First-principles data

compound	space group	system	theory	calculated band gap [eV]
SrAg2GeSi	I4mm	-	rev-vdW-DF2	0.00
orthorhombic CaFe2C2	Fddd	-	TM	0.00
tetragonal Ni3P2	P-4m2	ε = +3% along [100], all other strain components zero	PBEsol+DMFT	0.00
calcium metaborate(I)	-	-	PBE0	7.78